DFT results

compound	space group	system	theory	remark	result
PbSb$_{2}$Te$_{4}$	R-3m	-	HSE06 + spin-orbit coupling	-	Seebeck tensor component S$_{aa}$ at room temperature without doping -48 μV/K; Seebeck tensor component S$_{aa}$ at 600 K without doping -29 μV/K; Seebeck tensor component S$_{aa}$ at 900 K without doping -19 μV/K; undoped c-axis Seebeck coefficient at room temperature 87 μV/K; undoped c-axis Seebeck coefficient at 600 K 239 μV/K; undoped c-axis Seebeck coefficient at 900 K 197 μV/K
FeCo2	P-3m1	-	DFT-PBEsol	-	phonon-limited resistivity along the most conductive direction at room temperature 3.02 μΩ·cm; average phonon-limited current spin polarization 95 %; abs(mean current spin polarization), e–ph scattering only 95 %; maximum spin polarization of the phonon-limited current over all directions 95 %
BaLaCoO$_{4}$	Cm	-	DFT (r2SCAN)	-	paramagnetic Curie temperature θ$_{p}$ 607 K
PuI$_{2}$	P6$_{3}$mc	-	r2SCAN+rVV10	-	net magnetization 2.00 μB per atom
Ga2AlAsSb2	P3m1	+2.25% uniaxial strain along [0001]	DFT (LDA)	-	lowest zone-centre optic mode frequency (negative when imaginary) 46.52 1/cm
Sr2MgMoO6	I4/m	Mo vacancy	r2SCAN with HSE06 band edges	further charges may be stable	no-phonon line energy for hole trapping by the defect in charge state -2 1.96 eV
CaZr$_{4}$Rh$_{5}$	P4/mmm	-	DFT (r2SCAN)	-	electric field gradient (EFG) V$_{zz}$ at calcium nuclei -2.98 ×10²¹ V/m²; η of the EFG at Ca 0.00; Ca quadrupolar coupling constant C$_{Q}$ (absolute value) 2.94 MHz; maximum calcium nuclear quadrupole resonance (NQR) frequency 0.630 MHz
Ba2BiSbO6	C2/m	+1% uniaxial strain along [100]	DFT-PBEsol	-	static relative permittivity 31.2
KSbB$_{2}$O$_{6}$	Cc	300 K	DFT (r2SCAN)	-	constant-volume heat capacity 2.14 MJ/(m³ K)
Ni3Sn	P63/mmc	+1.2% uniaxial strain along [1-100]	hybrid DFT (HSE06)	-	density of states within about 0.2 eV of the Fermi energy 0.324 states/eV per atom; strain energy 1.243 meV per atom; uniaxial stress σ (positive in tension) 2.617 GPa
Y4Zr3O12	P-1	-	derived from AMSET without the carriers' screening of phonons (r2SCAN's bands fitted to HSE06's, with spin-orbit coupling), and from the phonons' Boltzmann equation (r2SCAN)	-	dimensionless figure of merit at 900 K, optimised over electron concentration, with the phonon thermal conductivity scaled from 300 K 0.0498
CdSn$_{3}$O$_{4}$	Pmm2	-	rVV10	-	lowest zone-centre optic mode frequency (negative when imaginary) 65.97 1/cm
Ti3Pd7	C2/m	-	DFT (r2SCAN)	-	bare plasma frequency ω$_{pl}$ 2.07 eV; v$_{F}$,rms 2.00 ×10⁵ m/s; ρ$_{0λ}$ product 29.5 ×10⁻¹⁶ Ω m²; min. plasma freq. 1.72 eV; plasma frequency along the direction where it is highest 2.43 eV; ρλ product along the best axis 23.5 ×10⁻¹⁶ Ω m²
Sr2IrPtSi2	P-4m2	-	rSCAN	doubtful: it includes the strain energy of another functional's geometry	formation energy per atom -0.79 eV per atom
ordered Sb$_{2}$Se$_{1.5}$S$_{1.5}$	Pmc2$_{1}$	-	HSE06 + spin-orbit coupling	-	intrinsic thermopower at 900 K -483 μV/K
CaGa$_{2}$I$_{8}$	C2/m	-	r2SCAN+rVV10 shifted to the HSE06 gap	-	photon energy at which the direct absorption coefficient reaches 1 μm⁻¹ 3.33 eV; calculated excess of the optical onset over the energy gap 0.15 eV; photon energy at which the direct absorption coefficient reaches 10 μm⁻¹ 3.79 eV; coefficient of direct absorption for 589 nm light 0.00 per μm; ideal solar cell efficiency for a 0.5 μm thick absorber with direct absorption only 2.0 %